DFT results

Within Stillinger-Weber (force field), ordered Cd$_{0.75}$Zn$_{0.25}$S [P$\bar{4}$3m] ((001) plane strained biaxially by -1%) (remark: without LO-TO splitting) is found to have a highest zone-center phonon of 423 cm⁻¹.